Within r²SCAN+rVV10, rhombohedral K₂TlScCl₆ (R3, rhombohedral) is found to have a conduction-band effective mass of 3.60 m0.